Calculated properties

Ca2Ge7O16 (space group P-4b2), at 600 K; r²SCAN; frequency below which heat is carried in 100 nm grains (50%): 88 cm-1; frequency below which heat is carried in 100 nm grains (90%): 332 cm-1